With DFT (LDA), we obtain for Li7TaO6 [No. 146] a conventional cell volume (hexagonal axes, 42 atoms) of 374.6 Å³.
With r²SCAN+rVV10, we obtain for NiGeSb [P21/c] a volume of the conventional unit cell (Z = 4) of 213.4 Å³ and a volume per atom of 17.78 Å³.
Calculations on CN2S2Cl2 [No. 11] with r²SCAN+D4 yield a unit-cell volume (14 atoms) of 264.7 Å³.
Calculations on Pd7AuIn4 [No. 187] with SCAN yield a unit cell volume (12 atoms) of 200.8 Å³.
Calculations on Mo3AlGa2Sb3 [No. 42] with r²SCAN+SOC yield a cell volume (Z = 4) of 617.5 Å³.
With DFT-r2SCAN, we obtain for PbGa4S7 [No. 7] a unit cell volume (24 atoms) of 565.0 Å³.
Calculations on TaSiC2 [No. 186] with DFT-PBE yield a unit cell volume (8 atoms) of 99.75 Å³.
With rev-vdW-DF2, we obtain for ZnAs2Te [No. 160] a unit cell volume (hexagonal axes, 12 atoms) of 305.3 Å³.
With r²SCAN+U, we obtain for LiFeSnO4 [No. 74] a cell volume V (Z = 4) of 322.0 Å³.
Calculations on SrMgPt2Sn [No. 119] with GAM yield a volume of the unit cell (10 atoms) of 236.5 Å³ and a volume per atom of 23.65 Å³.
With DFT-HSE06, we obtain for ordered CaHg0.5Zn0.5Te2 [No. 160] a conventional cell volume (hexagonal axes, 24 atoms) of 907.6 Å³.
With DFT-r2SCAN, we obtain for Sc4BBi2 [No. 164] a conventional cell volume (21 atoms) of 482.2 Å³.